Computed values

According to hybrid DFT (HSE06), Lu6CoO12 (space group R-3) has a density of electronic states g(E) within roughly 0.4 eV on either side of the Fermi level of 0.174 states/eV per atom and a DOS spin polarization near EF of -88.82 %.

At the LAK level, the point defect Sb_Ta in tantalum(II) oxide (TaO) (space group Pm3̄m) (substituted fraction x = 1/12) (remark: doubtful: the average over energy may be far from the value at the Fermi level itself, and can even change the other way) shows a density of electronic states g(E) within roughly 0.4 eV on either side of the Fermi level of 0.241 states/eV per atom.

At the WC level, TaRuGe (space group Pnma) shows a density of electronic states g(E) within roughly 0.4 eV on either side of the Fermi level of 0.612 states/eV per atom.

At the BEEF-vdW level, a neutral Ni vacancy (site 1 of 3) in TiNi7 (space group P-6m2) (24-atom cell) shows a density of electronic states g(E) within roughly 0.4 eV on either side of the Fermi level of 1.296 states/eV per atom, a DOS spin polarization near EF of -27.91 %, a total magnetization of the cell of 4.301 Bohr magnetons and a largest on-site spin moment of 0.387 Bohr magnetons.

According to r2SCAN+rVV10+SOC, a neutral Si vacancy (next to 4 Si, 2 Ti and 2 V) in ZrTi2VSi8 (space group Amm2) (36-atom cell) has a density of electronic states g(E) within roughly 0.4 eV on either side of the Fermi level of 0.301 states/eV per atom.

According to r2SCAN+SOC, Ta₂NbWS₈ (tantalum niobium tungsten sulfide) (space group P3m1) has a density of electronic states g(E) within roughly 0.4 eV on either side of the Fermi level of 0.481 states/eV per atom.

At the DFT (r2SCAN) level, Li₃Ca₂Sc₃ intermetallic (space group Amm2) shows a density of electronic states g(E) within roughly 0.4 eV on either side of the Fermi level of 1.265 states/eV per atom, an arithmetic mean of the Voigt and Reuss shear moduli of 11.41 GPa, a polycrystalline Young's modulus (Hill) of 29.93 GPa, a highest Gamma-point phonon wavenumber of the calculated cell of 321.4 cm-1, a VRH Poisson's ratio of 0.312 and a longitudinal wave speed cL in a polycrystal of 4.745 km/s.

At the DFT (PBEsol) level, platinous oxide (PtO) (space group P4₂/m) shows a density of electronic states g(E) within roughly 0.4 eV on either side of the Fermi level of 0.374 states/eV per atom.